Calculated properties

## Ti4Mn3Rh (space group P4/mmm)
DFT-r2SCAN results
unit cell volume (8 atoms): 107.4 Å³

## LaNiAuGa (space group R3m)
SevenNet-0 (machine-learned potential) results
cell volume (hexagonal axes, Z = 3): 247.6 Å³
volume per atom: 20.64 Å³

## AgSn2Te3 (space group P-3m1)
DFT-r2SCAN results
conventional cell volume (6 atoms): 175.1 Å³
volume per atom: 29.18 Å³

## Rb4NiO4 (space group C2/m)
MACE-MPA-0 (machine-learned potential) results
unit cell volume: 403.6 Å³
number of formula units Z: 2

## EuY3S6 (space group P21/m)
DFT-r2SCAN results
volume of the conventional unit cell (20 atoms): 475.4 Å³
volume per atom: 23.77 Å³

## B6P2AsSb3 (space group P3m1)
MS1 results
volume of the unit cell: 183.0 Å³
number of atoms in the cell: 12

## WMo6Re2C9 (space group P-6m2)
DFT-r2SCAN results
volume of the unit cell: 184.9 Å³
number of atoms in the cell: 18

## Cs5I4Cl (space group P4/mmm)
r2SCAN+rVV10 results
unit cell volume: 441.1 Å³
number of formula units Z: 1
volume per atom: 44.11 Å³

## Nb3Co4Ga2 (space group P-3m1)
DFT-r2SCAN results
unit cell volume: 123.2 Å³
number of formula units Z: 1
volume per atom: 13.69 Å³

## Mn3Al4 (space group Immm)
DFT-r2SCAN results
cell volume V: 201.7 Å³
number of formula units Z: 2

## Y5Cu2Sn (space group I4/mcm)
DFT-r2SCAN results
unit cell volume (32 atoms): 814.7 Å³

## BaMn2(PO4)2 (space group C2)
r2SCAN+U results
conventional cell volume (Z = 6): 1189 Å³
volume per atom: 15.24 Å³